Calculated properties

1. Au₂LaSi₂ [No. 139]: r2SCAN ω_p (E ∥ a) 4.9 eV, plasma frequency ω_p along c 4.9 eV